With r²SCAN, we obtain for NaRhSe2 (space group R-3m) a lowest ω_opt(Γ) (< 0 if imaginary) of 119.8 cm⁻¹. Calculations on PbFe₂Ba₃O₉ (space group P3̄m1) with PET-OMat-S (machine-learned potential) (remark: not the ground state) yield a lowest ω_opt(Γ) (< 0 if imaginary) of 94.38 cm⁻¹. Calculations on Ta₂Cr₂C₃ (space group C2/m) with MACE-MPA-0 (machine-learned potential) yield a lowest ω_opt(Γ) (< 0 if imaginary) of 94.92 cm⁻¹. Calculations on ordered Cd₀.₂Hg₀.₈S₀.₆Te₀.₄ (space group R3m) with N12 yield a lowest ω_opt(Γ) (< 0 if imaginary) of 13.72 cm⁻¹. Calculations on IrYH₆ (space group R3̄m) with HSE06 yield a lowest ω_opt(Γ) (< 0 if imaginary) of 64.09 cm⁻¹. With PBEsol, we obtain for CuAl (space group P6/mmm) (ε_[11̄00] = -1.2%, uniaxial) a lowest ω_opt(Γ) (< 0 if imaginary) of 68.61 cm⁻¹. With r²SCAN, we obtain for Ga₂In₅P₇ (space group I4̄m2) (at the lattice parameters of In₅Ga₂As₇) a lowest ω_opt(Γ) (< 0 if imaginary) of 44.63 cm⁻¹. Calculations on ordered Mg₀.₇₅Cd₀.₂₅Te (space group P4̄m2) with LDA yield a lowest ω_opt(Γ) (< 0 if imaginary) of 34.31 cm⁻¹. With rVV10, we obtain for ZrTi₂S₄Se₂ (space group P3m1) (at the lattice parameters of Hf₂ZrS₄Se₂) a lowest ω_opt(Γ) (< 0 if imaginary) of -103.6 cm⁻¹. Calculations on HgSc2Se4 (space group P-42m) with HSE06 yield a lowest ω_opt(Γ) (< 0 if imaginary) of 31.83 cm⁻¹. Calculations on η-Sn₄Au (space group Ccce) (biaxially strained by +1.6% in the (001) plane, cell otherwise fixed) with r²SCAN yield a lowest ω_opt(Γ) (< 0 if imaginary) of 30.84 cm⁻¹. Calculations on C49 zirconium disilicide (ε_[100] = +3%, uniaxial) with PET-OMat-S (machine-learned potential) yield a lowest ω_opt(Γ) (< 0 if imaginary) of 134.8 cm⁻¹. Calculations on ordered NaIn₀.₅Ga₀.₅Se₂ (space group I4̄) (at 1.5 gigapascals) with LDA (remark: doubtful: it relaxed to a cell whose proportions differ from the given one's by over 8%) yield a lowest ω_opt(Γ) (< 0 if imaginary) of 45.42 cm⁻¹. Calculations on Be₂SbN₃ (space group Cmc2₁) (at 10 gigapascals) with r2SCAN+D3(BJ) yield a lowest ω_opt(Γ) (< 0 if imaginary) of 145.0 cm⁻¹, a ⟨ε∞⟩ of 5.667 and a polarization-averaged long-wavelength refractive index of 2.381. Calculations on Pd2AuAl3 (space group P4/mmm) with HSE06 yield a lowest ω_opt(Γ) (< 0 if imaginary) of 50.07 cm⁻¹. With PET-OMAD-S (machine-learned potential), we obtain for Ti3N4 (space group R-3m) (on the lattice of Zr3N4) a lowest ω_opt(Γ) (< 0 if imaginary) of -311.2 cm⁻¹.